formula, space group, system, method, energy of formation [eV/atom]
Pd2RhSi, Fmmm, -, r2SCAN, -0.49
Y3Rh4As4, Immm, -, r2SCAN, -1.15
CrThN2, P4/nmm, -, r2SCAN, -1.11
HfTiSe4, Pc, -, HSE06, -1.17
YV0.75Co0.25O3, Pnma, statistically disordered mixed crystal, r2SCAN+U, -3.14
Rh3Co4Pt, Pmm2, -, PBEsol, 0.04
Zn4SSe3, P-4m2, -, PBEsol, -0.70
Ra2SrV2O8, R3m, -, r2SCAN, -3.07